DFT results

Ni₂RuMo [C2/m] by DFT (PBEsol) => cell volume V 98.27 Å³, number of formula units Z 2
TiS₂ [P6₃/mmc] by DFT-LDA => cell volume V (Z = 2) 106.6 Å³
TiZn₃O₅ [Pmn2₁] by r2SCAN meta-GGA => cell volume V 397.4 Å³, number of formula units Z 4
OF₂ [Aea2] by r2SCAN0 => cell volume V 189.4 Å³, number of formula units Z 4, volume per atom 15.78 Å³